Compound	Symmetry	Functional	Remark	Formation energy [eV per atom]
InPbCrF6	P3	DFT (LDA)	-	-2.45
ScYO4	Cm	BLYP	-	-3.07
Sc2TaFe2	Cmmm	DFT-HSE06	-	0.22
ZnCdSi2As4	I-4	DFT-r2SCAN	-	-0.23
Ag5SF4	I4/m	DFT-r2SCAN	-	-0.98
LiSrP	P-6m2	DFT-r2SCAN	-	-1.07
LaYNb4Ru6	I4/mmm	WC	doubtful: it includes the strain energy of another functional's geometry	-0.22
W3NbAl2N2	P3m1	rSCAN	doubtful: it includes the strain energy of another functional's geometry	-0.25